Simulation summary

| crystal | space group | theory | remark | result |
|---|---|---|---|---|
| hexagonal Ca10Si3O24S3F2 | P-6 | r²SCAN | has imaginary modes | minimum phonon frequency (negative if imaginary) -27 cm-1; maximum phonon wavenumber 1200 cm-1 |
| rhombohedral UAgSe3 | R-3 | r²SCAN+rVV10 | - | volume per atom 26.4 Å³ per atom |
| tetragonal NbCrO4 | I4_1md | r²SCAN+U | - | stiffness matrix element C11 463 GPa; stiffness matrix element C12 25.8 GPa; stiffness matrix element C13 154 GPa; stiffness matrix element C33 431 GPa; stiffness matrix element C44 111 GPa; stiffness matrix element C66 43.1 GPa |
| NbGe | P213 | r²SCAN | - | Ge quadrupolar coupling constant C_Q (absolute value) 36.3 MHz; Ge NQR frequency ν_NQR (highest line) 6.06 MHz |